DFT results

r²SCAN predicts that NaNbTe2 (P63/mmc) has a unit-cell volume of 203.9 Å³ and a number of atoms in the cell of 8. r2SCAN+rVV10 gives K3In13As10 (potassium indium arsenide) (R3m, No. 160) a unit-cell volume (hexagonal axes, 78 atoms) of 2272 Å³. GGA-PBEsol predicts that NbZrN2 (niobium zirconium nitride) (P-6m2, No. 187) has a unit-cell volume (Z = 1) of 45.09 Å³. r²SCAN gives Zn3CuS4 (zinc copper sulfide) (P-43m, No. 215) a unit-cell volume (Z = 1) of 151.9 Å³. r2SCAN+rVV10 predicts that BaCu2As4 (barium copper arsenide) (I4/mmm, No. 139) has a unit-cell volume (Z = 2) of 311.9 Å³. rVV10 gives W2TiO6 (P-6m2) a unit-cell volume (9 atoms) of 107.5 Å³ and a volume per atom of 11.94 Å³. r²SCAN predicts that Pb2ScOsO6 (lead scandium osmium oxide) (R3, No. 146) has a unit-cell volume (hexagonal axes, Z = 3) of 504.6 Å³. PET-OMAD-S (machine-learned potential) predicts that TiHfCN (R3m) has a unit-cell volume (hexagonal axes) of 128.8 Å³ and a number of atoms in the cell of 12. LDA gives the Hf-Ag-Zn compound HfAgZn (P-6m2, No. 187) a unit-cell volume of 49.11 Å³, a number of atoms in the cell of 3 and a volume per atom of 16.37 Å³. r²SCAN predicts that CsCl-type TaMo has a unit-cell volume of 33.24 Å³, a number of formula units Z of 1 and a volume per atom of 16.62 Å³. HISS gives Ge3Si2 (I41/amd) a unit-cell volume of 426.6 Å³ and a number of atoms in the cell of 20. MACE-MPA-0 (machine-learned potential) gives the W-Ni compound W2Ni (I4/mcm, No. 140) a unit-cell volume (Z = 4) of 169.0 Å³.